First-principles data

DFT (r2SCAN) predicts that Al2NP (space group Pmn21, no. 31) (-2% (001) biaxial strain) has a longest distance from N to its first shell of neighbours of 1.995 Å and a strain normal to the (001) plane of 1.064 %.

DFT (r2SCAN) predicts that HfN6Y4Zr (space group C2/m, no. 12) (-2.4% (001) biaxial strain) has a longest distance from N to its first shell of neighbours of 2.446 Å and a strain normal to the (001) plane of 1.306 %.